We ran HSE on CdPd$_{3}$O$_{4}$ (space group Pm$\bar{3}$n, cubic) and found that its calculated minimum direct band gap is 0.37 eV, its calculated energy gap including spin-orbit interaction is 0.29 eV and its calculated lowest direct energy gap with spin–orbit effects is 0.29 eV.

We ran r²SCAN+rVV10 on monoclinic TlS (space group C2/c, monoclinic) and found that its calculated minimum direct band gap is 0.84 eV. In the lab, TlS (α-NaFeO2 type, R-3m) shows an optical gap of 1.0 eV (normal conditions, approximate, optical absorption).

We ran HSE on LiHgRhF$_{6}$ (space group P$\bar{3}$1c, trigonal) and found that its calculated minimum direct band gap is 3.59 eV, its calculated energy gap including spin-orbit interaction is 3.50 eV and its calculated lowest direct energy gap with spin–orbit effects is 3.50 eV.

We ran HSE on FePdSbO$_{6}$ (space group P$\bar{3}$1c, trigonal) and found that its calculated minimum direct band gap is 2.82 eV and its calculated energy gap including spin-orbit interaction is 2.76 eV.

When KLi$_{5}$Nb$_{6}$O$_{12}$ (space group P$\bar{3}$m1, trigonal) is calculated with HSE, the calculated minimum direct band gap is 2.38 eV.

We ran HSE on Ga$_{2}$TiO$_{5}$ (space group C2/c, monoclinic) and found that its calculated minimum direct band gap is 4.27 eV and its calculated energy gap including spin-orbit interaction is 4.06 eV.

We ran HSE on BiSbS3 (space group Pnma) and found that its calculated minimum direct band gap is 1.86 eV and its calculated energy gap including spin-orbit interaction is 1.60 eV.

When Ba$_{2}$TiSe$_{3}$S (space group Immm, orthorhombic) is calculated with HSE, the calculated minimum direct band gap is 0.49 eV, the calculated energy gap including spin-orbit interaction is 0.37 eV and the calculated lowest direct energy gap with spin–orbit effects is 0.37 eV.

We ran HSE on TlZn2NpBr8 (space group R-3) and found that its calculated minimum direct band gap is 3.82 eV.

When CsPdRhF$_{6}$ (space group Imma, orthorhombic) is calculated with r²SCAN, the calculated minimum direct band gap is 1.48 eV.

When ScTa(PO$_{4}$)$_{2}$(SO$_{4}$) (space group Cc, monoclinic) is calculated with HSE, the calculated minimum direct band gap is 4.93 eV and the calculated energy gap including spin-orbit interaction is 4.88 eV.

We ran r²SCAN+rVV10 on BaGdAgSe2S (space group Cmcm) and found that its calculated minimum direct band gap is 2.10 eV.